Calculated properties

Formula; Symmetry; Method; Result
tetragonal Rb5AuPoO2; P4/mmm; r2SCAN shifted to the HSE06 gap+SOC; "refractive index perpendicular to the c axis at 589 nm 1.96; index of refraction along c at a wavelength of 589 nm 2.13"
orthorhombic CsGdSiS4; P212121; r2SCAN+rVV10; "axial strain εa (%) at a volume strain of 1% 0.36; per cent change in b-axis length for a unit-cell volume change of 1 per cent 0.24; percent change in lattice parameter c per 1% change in volume 0.40"